Q: What does r2SCAN meta-GGA give for Cu3GaS4 (I-42m)?
A: The cell volume per atom is 17.9 Å^3/atom.

Task: estimate the r2SCAN+rVV10 result for BiPTa₇ (C2/m, monoclinic).
Answer: ρ 14.99 g/cm^3, energy above the convex hull of competing phases 47 meV/atom, cohesive energy per atom 7.42 eV/atom and density of states at the Fermi level 0.63 per eV per atom